Compound & Space group & Theory & Remark & Result \\
\hline
orthorhombic CdNa$_2$S$_2$ & Ibam, No. 72 & PBEsol & - & volume of the conventional unit cell (Z = 4) 464.2 Å³ \\
MgAg & R-3m & EAM (force field) & doubtful: it relaxed to a cell whose proportions differ from the given one's by over 8% & volume of the conventional unit cell (hexagonal axes, 6 atoms) 116.8 Å³ \\
tetragonal Al$_2$ScBiO$_6$ & I$\bar{4}$2m, No. 121 & LDA & - & volume of the conventional unit cell (Z = 2) 195.4 Å³; volume per atom 9.769 Å³ \\
Nb4Ge3 & I4/mmm & PET-OMat-S (machine-learned potential) & - & volume of the conventional unit cell 241.7 Å³; number of formula units Z 2 \\
trigonal GeSn$_2$ & P$\bar{3}$m1, No. 164 & PET-OMat-S (machine-learned potential) & - & volume of the conventional unit cell 194.0 Å³; number of formula units Z 2; volume per atom 32.33 Å³ \\
orthorhombic WMnN$_2$ & Pbcm, No. 57 & r²SCAN & - & volume of the conventional unit cell 162.4 Å³; number of formula units Z 4 \\
triclinic Ni$_3$Ru$_3$MoNb$_2$W$_3$ & P$\bar{1}$, No. 2 & r²SCAN & - & volume of the conventional unit cell (12 atoms) 169.9 Å³ \\
cubic Ga$_2$RuSc & Fm$\bar{3}$m, No. 225 & r²SCAN & - & volume of the conventional unit cell (16 atoms) 244.3 Å³ \\